Simulation summary

formula, symmetry, functional, remark, result
Au2Os5Hf6, I4/mmm, r2SCAN meta-GGA, -, net spin moment 0.00 μB per atom
P63/mmc Ti2AlN(10-10) on Pnma GeS(100), -, r²SCAN+rVV10 with HSE06 band edges, this method failed a lab check: a barrier's change between two metals on one substrate, electron Schottky barrier 0.47 eV; hole Schottky barrier 1.22 eV